First-principles data

trigonal lanthanum ferrite (LaFeO3) (No. 156) by GGA-PBEsol → conventional cell volume 66.00 Å³, number of formula units Z 1, volume per atom 13.20 Å³
RuPd2NiGe2 (P42/nmc) by r²SCAN → conventional cell volume 173.1 Å³, number of atoms in the cell 12
Al4Nb3C6 (R-3m) by SOGGA11 → cell volume V (hexagonal axes, 39 atoms) 440.7 Å³, volume per atom 11.30 Å³
tetragonal Al2SiTe (No. 122) by HSEsol → conventional cell volume (16 atoms) 414.1 Å³, volume per atom 25.88 Å³
Bi4O4TeSe (Cmmm) by GGA-PBEsol → unit cell volume 382.2 Å³, number of formula units Z 2
orthorhombic Ti2Ga (No. 63) by r2SCAN+SOC → cell volume V (12 atoms) 193.1 Å³
Bi2S3 (C2/m) by SevenNet-l3i5+D3(BJ) (machine-learned potential) → conventional cell volume 251.3 Å³, number of atoms in the cell 10
rhombohedral Ca2Ni3As (No. 166) by r²SCAN → unit cell volume (hexagonal axes) 285.8 Å³, number of formula units Z 3
rhombohedral Ta2SiC (No. 166) by PET-MAD-S 1.6 (machine-learned potential) → unit cell volume (hexagonal axes, 12 atoms) 164.8 Å³
LiCuAsP3 (P-1) by r2SCAN+rVV10 → cell volume 208.7 Å³, number of atoms in the cell 12
tetragonal SrLa4Sb4Te (No. 139) by r²SCAN → unit cell volume (20 atoms) 715.2 Å³, volume per atom 35.76 Å³
monoclinic BaGe3TeSe3 (No. 8) by PET-OMat-S (machine-learned potential) → conventional cell volume 937.3 Å³, number of atoms in the cell 32